We ran r2SCAN+U+rVV10 on K3NaVCl6 (R-3c) and found that its maximum sphere-projected spin moment is 2.50 μB, its average spin splitting within 1 eV below the valence band maximum is 0.000 eV, its avg. spin splitting (CBM to CBM + 1 eV) is 0.007 eV and its relative energy of the lowest-lying non-altermagnetic spin structure (lowest altermagnet taken as zero) is 0.2 meV per magnetic atom. We ran r²SCAN on NbFePd6 (P4/mmm) and found that its maximum sphere-projected spin moment is 3.59 μB.